Computed values

MgNiGe₃As₄ (P1)
functional: r²SCAN+rVV10
calculated density: 5.57 g cm⁻³
signed distance to the hull of all other phases (positive above): 141 meV per atom
E_coh per atom: 3.58 eV/atom
Fermi-level density of states: 0.17 per eV per atom

Hf₂CoAl₈ (P4/mmm)
functional: r2SCAN
volume per atom: 16.1 A^3/atom

ordered GeSe₀.₈₇₅S₀.₁₂₅ (P1̄), holes in the valence band
functional: HSE06 + SOC
S at carrier concentration 1e+18 cm⁻³ and T = 300 K: 528 μV/K
S at carrier concentration 1e+19 cm⁻³ and T = 300 K: 332 μV/K
S at carrier concentration 1e+20 cm⁻³ and T = 300 K: 158 μV/K
S at carrier concentration 1e+21 cm⁻³ and T = 300 K: 39 μV/K

La₆As₅F (C2/m)
functional: r²SCAN+rVV10
interband imaginary permittivity ε″ at 0.5 eV: 11
interband imaginary permittivity ε″ at 0.75 eV: 3.5
interband imaginary permittivity ε″ at 1 eV: 1.5
interband imaginary permittivity ε″ at 1.25 eV: 0.92
interband imaginary permittivity ε″ at 1.5 eV: 0.99
interband imaginary permittivity ε″ at 2 eV: 5.4

KNaPdTe2 (Cmc21)
functional: r²SCAN+rVV10 shifted to the HSE06 gap
refractive index along the a axis at 589 nm: 5.28
RI at 589 nm (along b): 2.99
n (E ∥ c, λ = 589 nm): 3.36

Zr₂PdGa₈ (P4/mmm)
functional: r2SCAN
Fermi-level density of states: 0.27 per eV per atom

La₃Pt₃Bi₄ (211) surface (I4̄3d), top layer Pt, then Bi
functional: r²SCAN+rVV10
workfunction: 3.87 eV

Tl₃ErBi₂S₆ (C2/m)
functional: r²SCAN+rVV10
remark: 4f levels left out
computed energy band gap: 1.17 eV